{"compound": "skutterudite IrP3", "space_group": "No. 204", "method": "r2SCAN", "single-axis rms displacement u_rms (Ir, 298 K) [angstrom]": 0.046, "single-axis rms displacement u_rms (P, 298 K) [angstrom]": 0.056}
{"compound": "Pd8Zn2In", "space_group": "No. 12", "method": "r2SCAN", "average volume per atom [Å³ per atom]": 15.0}
{"compound": "Mn2Pd8As", "space_group": "No. 123", "method": "r²SCAN+SOC", "magnetocrystalline anisotropy constant [MJ/m³]": -0.50, "MAE [meV per magnetic atom]": -0.26}
{"compound": "ZnWO3F2", "space_group": "No. 63", "system": "O_F defect", "method": "r²SCAN with HSE06 band edges", "no. of unpaired e⁻ (charge +1)": 2, "no. of unpaired e⁻ (charge 0)": 1, "no. of unpaired e⁻ (charge -1)": 0.00}
{"compound": "TaVMn2", "space_group": "No. 51", "method": "r2SCAN", "spectral reflectance R(λ) at 450 nm [%]": 55, "spectral reflectance R(λ) at 550 nm [%]": 54, "spectral reflectance R(λ) at 633 nm [%]": 54, "spectral reflectance R(λ) at 650 nm [%]": 55}
{"compound": "Ca4Al2Si2O11", "space_group": "No. 5", "system": "V_Al defect", "method": "HSE06", "remark": "further charges may be stable", "trap level E_t − E_v (1+/2+) [eV]": 0.26, "trap depth E_c − E_t (1+/2+) [eV]": 6.30, "trap level E_t − E_v (1−/1+) [eV]": 1.47, "trap depth E_c − E_t (1−/1+) [eV]": 5.10, "trap level E_t − E_v (3−/1−) [eV]": 1.70, "trap depth E_c − E_t (3−/1−) [eV]": 4.87}
{"compound": "Pt2Te3S", "space_group": "No. 12", "method": "r²SCAN+rVV10", "absorption cross section per unit volume of a small sphere in water from 400 to 700 nm [μm²/μm³]": 14, "absorption cross section per unit volume of a small sphere in water from 700 to 1350 nm [μm²/μm³]": 3.5}
{"compound": "Sr2Bi2O7", "space_group": "No. 74", "system": "V_Sr defect, site 4c at 0.25 0.25 0.25, in equilibrium with the phases into which the crystal would decompose", "method": "r²SCAN with HSE06 band edges", "formation energy at the VBM for charge state +3 [eV]": 1.70, "formation energy at the VBM for charge state +2 [eV]": 1.87, "formation energy at the VBM for charge state +1 [eV]": 2.92, "formation energy at the VBM for charge state -2 [eV]": 7.05}
{"compound": "LaMo6Se8", "space_group": "No. 148", "method": "r2SCAN", "molybdenum site moment [μB]": 0.06}
{"compound": "AuAsS", "space_group": "No. 29", "system": "at 300 K", "method": "r²SCAN+rVV10", "median group velocity of heat-carrying phonons along the direction of lowest thermal conductivity [km/s]": 0.97, "κ-weighted median phonon lifetime for transport along the least conductive direction [ps]": 76}
{"compound": "Fe5Sn", "space_group": "Cmmm", "method": "r2SCAN", "number of 3d electrons per iron atom in filled states": 6.8, "occupied Fe 3d band center relative to the Fermi level [eV]": -2.55, "number of 5s electrons per tin atom in filled states": 1.4, "occupied Sn 5s band center relative to the Fermi level [eV]": -8.86, "number of 5p electrons per tin atom in filled states": 3.4, "occupied Sn 5p band center relative to the Fermi level [eV]": -4.27}
{"compound": "Ca3SnSe4", "space_group": "P4/mmm", "method": "r²SCAN+rVV10", "incompressibility [GPa]": 54}